Simulation summary

| Compound | Symmetry | Case | Method | Remark | Result |
|---|---|---|---|---|---|
| B6Ba3O16Si2 | P-1 | P_Si defect | HSE06 hybrid DFT | - | charge-state transition level (1+/1−) referenced to the VBM 5.09 eV; charge-state transition level (1+/1−) under the CBM 2.28 eV |
| beta-Ga2O3 | C2/m | C_O-Hf_Ga | HSE06 hybrid DFT | - | charge-state transition level (1+/1−) referenced to the VBM 3.22 eV; charge-state transition level (1+/1−) under the CBM 0.96 eV |
| ordered Hg0.5Zn0.5S | P-4m2 | F_S defect | HSE06 hybrid DFT | - | charge-state transition level (1+/1−) referenced to the VBM 1.37 eV; charge-state transition level (1+/1−) under the CBM 0.17 eV |
| Cu2MoSe4 | P-42m | Mo_i defect | r2SCAN+rVV10 with HSE06 band edges | - | charge-state transition level (2+/1+) referenced to the VBM 0.17 eV; charge-state transition level (2+/1+) under the CBM 1.18 eV; charge-state transition level (1+/0) referenced to the VBM 0.82 eV; donor ionization energy (1+/0) 0.54 eV |
| As2O4Zn | P2_1/c | Cl_O defect, site 4e at 0.01 0.23 0.81 | HSE06 hybrid DFT | - | charge-state transition level (1+/0) referenced to the VBM 3.30 eV; donor ionization energy (1+/0) 1.54 eV; acceptor ionization energy (0/1−) 3.52 eV; charge-state transition level (0/1−) under the CBM 1.33 eV |
| AlCuSe4Zn2 | I-42m | Co_Zn defect | r2SCAN with HSE06 band edges | - | acceptor ionization energy (0/1−) 1.95 eV; charge-state transition level (0/1−) under the CBM 0.29 eV |
| BaF4Zn | Cmc2_1 | S_F defect, site 4a at 0 0.08 0.55 | r2SCAN with HSE06 band edges | further charges may be stable | charge-state transition level (3+/1+) referenced to the VBM 1.80 eV; charge-state transition level (3+/1+) under the CBM 5.34 eV; charge-state transition level (1+/0) referenced to the VBM 2.21 eV; donor ionization energy (1+/0) 4.93 eV; acceptor ionization energy (0/1−) 3.08 eV; charge-state transition level (0/1−) under the CBM 4.06 eV |
| beta-PbO | Pbcm | Tl on Pb's site | r2SCAN+rVV10 with HSE06 band edges | - | charge-state transition level (1+/0) referenced to the VBM 0.84 eV; donor ionization energy (1+/0) 2.11 eV; acceptor ionization energy (0/1−) 0.94 eV; charge-state transition level (0/1−) under the CBM 2.01 eV |
| CuMgVO4 | Cmcm | F on O's site, site 8g at 0.25 0.02 0.25 | r2SCAN with HSE06 band edges | further charges may be stable | charge-state transition level (1+/0) referenced to the VBM 1.44 eV; donor ionization energy (1+/0) 1.20 eV |
| ordered Hf0.5Zr0.5O2 | Pc | Ga_Hf-Mg_Hf, an ordered alloy | HSE06 hybrid DFT | the host may rearrange around Ga_Hf–Mg_Hf(0); the host may rearrange around Ga_Hf–Mg_Hf(-1) | acceptor ionization energy (0/1−) 1.26 eV; charge-state transition level (0/1−) under the CBM 4.32 eV |
| amorphous ZrO2 | - | Ge on Zr's site, mean over sites | HSE06 hybrid DFT | this method failed its lab check; a learned potential made the glass; the carrier often lies away from the defect | charge-state transition level (1+/0) referenced to the VBM 0.91 eV; donor ionization energy (1+/0) 4.30 eV |
| diamond cubic Si | Fd-3m | As_Si-Si_i | HSE06 hybrid DFT | As_Si–Si_i(0) has rearranged away from the named sites; As_Si–Si_i(-1) has rearranged away from the named sites | acceptor ionization energy (0/1−) 0.80 eV; charge-state transition level (0/1−) under the CBM 0.35 eV |
| wurtzite AlN | P6_3mc | C_N-Y_Al | r2SCAN meta-GGA | C_N–Y_Al(+4) may not be converged | charge-state transition level (4+/3+) referenced to the VBM -0.23 eV |
| BaCa2(CO3)2F2 | Cmcm | F vacancy | HSE06 hybrid DFT | further charges may be stable | charge-state transition level (1+/0) referenced to the VBM 5.39 eV; donor ionization energy (1+/0) 1.39 eV; acceptor ionization energy (0/1−) 6.60 eV; charge-state transition level (0/1−) under the CBM 0.18 eV |
| Cs3PmPr2S6 | C2/m | F_S defect, site 4i at 0.23 0 0.69 | HSE06 hybrid DFT | 4f levels left out | charge-state transition level (1+/0) referenced to the VBM 2.96 eV; donor ionization energy (1+/0) 0.04 eV |
| ZnGa4As4S | R3m | Si on Ga's site, site 3a at 0 0 0.6 | HSE06 hybrid DFT | - | charge-state transition level (1+/0) referenced to the VBM 1.42 eV; donor ionization energy (1+/0) 0.00 eV |